DFT results

| Formula | Symmetry | Functional | Remark | Result |
|---|---|---|---|---|
| CsKLaTaO₅ | No. 129 | DFT-r2SCAN | - | density 5.91 g/cm³; cohesive energy 6.03 eV/atom |
| bismuth iron chromium oxide | No. 7 | r²SCAN+U | - | magnetic moment 0.00 μB per atom |
| RbNa₃Mg₄F₁₂ | No. 26 | DFT-r2SCAN | without LO-TO splitting | highest zone-center phonon 588 cm⁻¹ |
| YbIrGe | P4/nmm | DFT-r2SCAN | - | density 12.48 g/cm³; energy above competing phases 61 meV/atom; cohesive energy 5.16 eV/atom; states at Fermi level 0.77 per eV per atom |